Calculations on carbon in Fd-3m with revPBE yield a conventional cell volume (8 atoms) of 45.92 Å³.

With HSE06 hybrid DFT, we obtain for Bi2Ta3V3S12 in Amm2 a unit cell volume of 817.2 Å³ and a number of atoms in the cell of 40.

Calculations on K2RbLaI6 in R3 with DFT (PBEsol) yield a unit-cell volume (hexagonal axes, 30 atoms) of 1486 Å³ and a volume per atom of 49.53 Å³.

Calculations on TaNb3P4 in Cm with MACE-MPA-0 (machine-learned potential) yield a unit-cell volume of 248.3 Å³, a number of formula units Z of 2 and a volume per atom of 15.52 Å³.

Calculations on SrHF in F-43m with PET-MAD-S 1.6 (machine-learned potential) yield a cell volume of 193.9 Å³ and a number of formula units Z of 4.

With r2SCAN meta-GGA, we obtain for NiRh6Ga in C2/m a unit-cell volume of 214.6 Å³ and a number of formula units Z of 2.

Calculations on Cd3Sn3Bi2AsSb3 in Cm with HSE06 hybrid DFT yield a volume of the conventional unit cell of 836.0 Å³ and a number of formula units Z of 2.

With r2SCAN meta-GGA, we obtain for CaNi4Sb2 in I4/mcm a cell volume (Z = 4) of 453.0 Å³.